Calculations on Co4Ni3Pd (C2/m) with r2SCAN yield a Pd local moment of 0.31 Bohr magnetons.

With MACE-MPA-0 (machine-learned potential), we obtain for Ga2Al4AsBi5 (P3m1, #156) (+2% isotropic strain within the (11-20) plane) a V/N of 31.9 Å³/atom.

With r2SCAN, we obtain for CaIrGaAl (Cmc21, #36) a width of the hyperbolic frequency range of 0.00 eV and an average interband dielectric loss factor ε″ over the 800–2500 nm band of 27.

With r2SCAN + spin-orbit coupling, we obtain for holes in the valence band of delafossite AgScO2 (R-3m, #166) a highest power factor normalised by the relaxation time at 300 K of 35 ×10¹⁰ W/(m K² s), a highest power factor normalised by the relaxation time at 600 K of 74 ×10¹⁰ W/(m K² s) and a highest power factor normalised by the relaxation time at 900 K of 94 ×10¹⁰ W/(m K² s).

Calculations on a Nb_Li center in LiNbCl6 (R-3, #148) with r2SCAN+rVV10 with HSE06 band edges (remark: further charges may be stable; The perfect crystal gains by a distortion that a defect or a carrier set off in another calculation, so it is probably unstable at 0 K, and these numbers are for the undistorted form) yield a number of unpaired electrons (q = +4) of 0.00, a number of unpaired electrons (q = +3) of 1 and a number of unpaired electrons (q = +2) of 2.

As measured, CuCl (F-43m) has a refractive index of 1.93 (visible light). With r2SCAN with independent particles and G0W0's gap, we obtain for γ-CuCl (single point on the r2SCAN geometry) (remark: at long wavelengths) a refractive index of 2.04 and a double refraction of 0.000.

With HSE06 + spin-orbit coupling, we obtain for PtS (P42/mmc, #131) an intrinsic carrier concentration at 900 K of 1.2e+16 cm^-3.

With r2SCAN, we obtain for MgZrZn4 (P6/mmm, #191) a mean atoms-in-molecules (AIM) basin volume for Mg of 6.6 Å³, a mean atoms-in-molecules (AIM) basin volume for Zr of 15.6 Å³ and a mean atoms-in-molecules (AIM) basin volume for Zn of 19.6 Å³.

Calculations on TiAs2O6F2 (P-3m1) with LDA (remark: doubtful: it relaxed to a cell whose proportions differ from the given one's by over 8%) yield a formation energy of -1.99 eV per atom.

With r2SCAN+rVV10 with HSE06 band edges, we obtain for a P-43m Cu3TaSe4(110)/Fm-3m KBr(110) junction a valence band offset Ev(Cu3TaSe4) − Ev(KBr) of 2.22 eV and a conduction band offset Ec(Cu3TaSe4) − Ec(KBr) of -0.900 eV.

With r2SCAN, we obtain for a Zr3Ru2Si4(010) slab (C2/m, #12) (t_film = 8.0 Å) an electron work function of 4.31 eV.

With r2SCAN, we obtain for CaHfWO6 (P-31c, #163) a high-frequency edge of the phonon DOS of 798 cm-1, a ⟨ωph⟩ of 365 cm-1, a Debye temperature θD from the average phonon frequency of 699 K, a largest phonon band gap of 51 cm-1, a ZPE of 67.8 meV atom⁻¹ and a specific heat cv at 298 K of 0.339 kJ/(kg K).